DFT results

| formula | symmetry | method | result |
|---|---|---|---|
| cubic TiBaO₃ | Pm-3m, #221 | WC | cell volume V 63.16 Å³; number of formula units Z 1 |
| antiperovskite Co₃MgC | Pm-3m, #221 | r2SCAN | cell volume V (5 atoms) 53.45 Å³; volume per atom 10.69 Å³ |
| wurtzite ZnSe | - | revPBE | cell volume V (4 atoms) 96.96 Å³ |
| corundum-type In₂S₃ | - | r2SCAN+rVV10 | cell volume V (hexagonal axes) 661.8 Å³; number of formula units Z 6 |
| CdPtF6 | P-31c | r2SCAN | cell volume V (16 atoms) 219.7 Å³ |
| W₂NbZr₃N₆ | Cm, #8 | PBEsol | cell volume V 268.4 Å³; number of formula units Z 2 |
| Ni₂Cu₅Co | I4/mmm, #139 | SevenNet-l3i5 (machine-learned potential) | cell volume V 181.9 Å³; number of atoms in the cell 16 |
| VLuO₃ perovskite | - | r2SCAN | cell volume V 217.6 Å³; number of atoms in the cell 20; volume per atom 10.88 Å³ |
| Li3CoO3 | P1 | r2SCAN | cell volume V (14 atoms) 110.6 Å³ |
| cubic SrF₂ | - | PBE | cell volume V (12 atoms) 198.1 Å³; volume per atom 16.51 Å³ |
| SnAuW₄C₂ | P-6m2, #187 | HSE06 | cell volume V (8 atoms) 113.9 Å³ |
| Cu₅Ni₄ | I4/mmm, #139 | r2SCAN | cell volume V 197.1 Å³; number of atoms in the cell 18; volume per atom 10.95 Å³ |
| TiFeCoSi | F-43m | r2SCAN | cell volume V (Z = 4) 185.4 Å³ |
| CuCa₂O₂Cl₂ | I4/mmm, #139 | MACE-MPA-0 (machine-learned potential) | cell volume V 237.2 Å³; number of formula units Z 2 |
| zinc-blende SiGe | - | GFN1-xTB (tight binding) | cell volume V (8 atoms) 185.1 Å³ |
| AlGaP2 | Pmmn | PBEsol | cell volume V (8 atoms) 130.3 Å³ |
| Cu | - | PBEsol | cell volume V (4 atoms) 45.80 Å³; volume per atom 11.45 Å³ |
| HfTe3 | C2/m | rev-vdW-DF2 | cell volume V (16 atoms) 484.0 Å³ |
| SnAgGe₂Te₄ | P2/m, #10 | r2SCAN+rVV10 | cell volume V 213.8 Å³; number of formula units Z 1 |
| TlGeI₃ | R3m, #160 | LDA | cell volume V (hexagonal axes, Z = 3) 582.6 Å³; volume per atom 38.84 Å³ |
| BeSiF₆ | Imm2, #44 | r2SCAN | cell volume V (16 atoms) 181.0 Å³; volume per atom 11.31 Å³ |
| La4HfZr3Ge4 | C2/m | r2SCAN | cell volume V (24 atoms) 610.0 Å³ |
| SnCaO₃ | Pnma, #62 | HSE06 | cell volume V 246.6 Å³; number of formula units Z 4; volume per atom 12.33 Å³ |
| InSbS3 | C2/m | HSE06+D3(BJ) | cell volume V (Z = 4) 462.1 Å³ |